Computed values

DFT (r2SCAN) run on AlNbZr [Pmmm], spin-unpolarized finished: average volume per atom = 18.8 Å^3/atom
WC run on AuRb2F [R-3m] finished: formation energy = -1.32 eV/atom
DFT-PBEsol run on Hf3Ni3Sb4 [I-43d] finished: theoretical density = 10.99 g/cm^3, decomposition energy (negative if stable) = -9 meV atom⁻¹
r2SCAN with spin–orbit coupling run on AuOF [R-3], CB electrons finished: 600 K Seebeck coefficient when doped to 1e+18 carriers per cubic centimeter = -705 uV/K, 600 K Seebeck coefficient when doped to 1e+19 carriers per cubic centimeter = -507 uV/K, 600 K Seebeck coefficient when doped to 1e+20 carriers per cubic centimeter = -309 uV/K, 600 K Seebeck coefficient when doped to 1e+21 carriers per cubic centimeter = -114 uV/K
vdW-DF-cx run on Ru2Mg2P [P4/mbm] finished: N(E) within ~0.2 eV of E_F = 0.328 states/eV per atom
DFT (LDA) run on Ge2N2O [Cmc2_1] finished: m_e* = 0.32 m0
hybrid DFT (HSE06) run on In2Ba4Te2Se5 [P4/mbm], Te monovacancy (VTe) (remark: further charges may be stable) finished: transition level ε(+2/0) measured from the VBM = 0.70 eV, transition level ε(+2/0) measured down from the CBM = 1.96 eV, transition level ε(0/-2) measured from the VBM = 2.07 eV, transition level ε(0/-2) measured down from the CBM = 0.59 eV
hybrid DFT (HSE06) run on diamond cubic silicon, C–Au defect pair (C_{i}–Au_{Si}) (remark: Au_Si–C_i(-1) can rearrange into a lower defect; Au_Si–C_i can rearrange into a lower defect; another spin is within 0.1 eV) finished: magnetic moment (q = -1) = 0 μB
PET-MAD-S 1.6 (machine-learned potential) run on CuCaP [P6_3/mmc] (remark: without LO-TO splitting) finished: highest optical phonon frequency at Γ = 292 cm^-1
DFT (r2SCAN) run on MoGd6O12 [R-3], neutral Gd monovacancy (VGd), at the Gd-rich extreme finished: formation enthalpy = 12.45 eV
DFT (r2SCAN) run on Ba2Gd(BO3)2Cl [P21/m], at 300 K finished: κ_L along a in a single 100 nm grain = 1.1 W/(m K), κ_L along b in a single 100 nm grain = 1.1 W/(m K), grain-interior phonon thermal conductivity parallel to c at 100 nm grain size = 0.82 W/(m K)
DFT (r2SCAN) run on GaHf4GeC2 [P-6m2], F-for-C substitution (FC), 1 in every 8 substituted finished: N(E) within ~0.4 eV of E_F = 0.331 states/eV per atom
DFT (r2SCAN) run on Al4PdTi3 [P4/mmm] finished: modulus of rigidity = 71.5 GPa, E = 181 GPa, transverse contraction ratio = 0.27, theoretical density = 4.75 g/cm^3, incompressibility K = 130 GPa, universal anisotropy factor A_U = 1.3
r2SCAN with HSE06's shift run on (SnO2)0.83(Ga2O3)0.123(In2O3)0.047 glass (remark: a learned potential made the glass) finished: n at 633 nm = 2.061
DFT (r2SCAN) run on PtW4Ta5 [P4/mmm] finished: density of states at the Fermi level with spin-orbit coupling = 0.56 per eV per atom, atomization energy per atom with SOC = 7.51 eV/atom
OFR2 run on Cr5MoGe2 [P-4m2] (remark: doubtful: it includes the strain energy of another functional's geometry) finished: Cr3Ge–Mo3Ge mixing energy (Pm-3n endmembers as reference) = 39.55 meV atom⁻¹
r2SCAN with spin–orbit coupling run on strontium hypophosphite [C2/c], p-type carriers finished: maximum power factor divided by relaxation time at 300 K = 12 ×10¹⁰ W/(m K² s), maximum power factor divided by relaxation time at 600 K = 17 ×10¹⁰ W/(m K² s), maximum power factor divided by relaxation time at 900 K = 17 ×10¹⁰ W/(m K² s)
DFT (r2SCAN) run on EuAl4S7 [Pmn21] finished: m_e* = 0.62 m0
r2SCAN with HSE06 band edges run on zirconium dioxide [Pca2_1], La-for-Zr substitution (LaZr) finished: transition level ε(0/-1) measured from the VBM = 0.87 eV, transition level ε(0/-1) measured down from the CBM = 4.62 eV
r2SCAN+rVV10 run on SnCs2I5Br [I4mm] finished: m_e* = 0.25 m0
DFT-PBEsol run on Zr2MoWSi2 [C2/m] finished: N(E) within ~0.4 eV of E_F = 0.530 states/eV per atom, ZrMoSi–ZrWSi mixing energy (I4/mmm endmembers as reference) = 0.128 meV atom⁻¹
optB86b-vdW+SOC run on Pd5Co [Cmmm] finished: magnetic moment per atom = 0.60 μB/atom
r2SCAN+rVV10 run on MnY2Se4 [Fd-3m] finished: principal EFG component V_zz at the Y site = 1.07 ×10²¹ V/m², EFG asymmetry (Y) = 0.01, principal EFG component V_zz at the Mn site = 0.00 ×10²¹ V/m², principal EFG component V_zz at the Se site = 8.33 ×10²¹ V/m², EFG asymmetry (Se) = 0.00
DD-RSH-CAM run on tin(II) monofluorophosphate [P2_1/c], F monovacancy (VF) finished: transition level ε(+1/-1) measured from the VBM = 3.70 eV, transition level ε(+1/-1) measured down from the CBM = 2.18 eV
DFT (r2SCAN) run on 4H-Ag [P63/mmc] finished: thermal expansion coefficient along the a axis at 300 K = 20.0 ppm/°C, α_b (300 K) = 20.0 ppm/°C, axial thermal expansivity α_c at 300 K = 21.0 ppm/°C [lab value: Ag (Fm-3m): linear thermal expansion coefficient = 19.2 10⁻⁶/K (298 K), linear thermal expansion coefficient = 19.5 10⁻⁶/K (273 to 373 K, mean, from total elongation 0-100 °C)]
r2SCAN+rVV10 run on SnSrTe2 [R-3m], calculated at 300 K finished: wavenumber below which modes carry 50% of the heat in a polycrystal with 100 nm grains = 52 cm^-1, wavenumber below which modes carry 90% of the heat in a polycrystal with 100 nm grains = 89 cm^-1
r2SCAN with HSE06 band edges run on Ir2GaBiS6 [P2_1/m], S monovacancy (VS), Wyckoff 2e, fractional coordinates (0.05, 0.25, 0.8), defect formation energy minimized over allowed chemical potentials (remark: further charges may be stable) finished: formation energy with the Fermi level at midgap = 1.11 eV
DFT (r2SCAN) run on CuCm4O7 [C2/m] finished: hole mass along the b-axis = 1.5 m0, hole effective mass at 14° from the normal to the ab plane = 12 m0, hole mass 14° off the a-axis = 16 m0
DFT-PBEsol run on Sr3NF3 [Pm-3m] finished: elastic constant C44 = 33.45 GPa, Poisson's ratio (Hill) = 0.234, polycrystalline P-wave velocity = 5.402 km/s, shear sound speed (polycrystalline) = 3.184 km/s, Debye temperature from elastic constants = 392.7 K
DFT (r2SCAN) run on Pr3Si2S8I [C2/c], calculated at 300 K finished: wavenumber below which modes carry 50% of the heat in a polycrystal with 100 nm grains = 40 cm^-1, wavenumber below which modes carry 90% of the heat in a polycrystal with 100 nm grains = 149 cm^-1
r2SCAN+rVV10 run on TaIn2KCl8 [P-1] finished: hole mass m_h at 5 degrees from [1−11] = 0.76 m0, hole mass m_h at 19 degrees from [1−1−1] = 1.2 m0, hole mass m_h at 21 degrees from [11−1] = 1.7 m0
DFT (r2SCAN) run on PtSrTeO6 [P312] finished: max. EO coefficient r_ij = 0.46 pm/V, (n³r)_max = 4.40 pm/V, max. EO figure of merit n³r/ε_r (ε_r parallel to the field) = 0.45 pm/V